First-principles data

chalcopyrite zinc tin antimonide | r²SCAN+rVV10 | area fraction of {001} facets in the Wulff shape: 0.0 %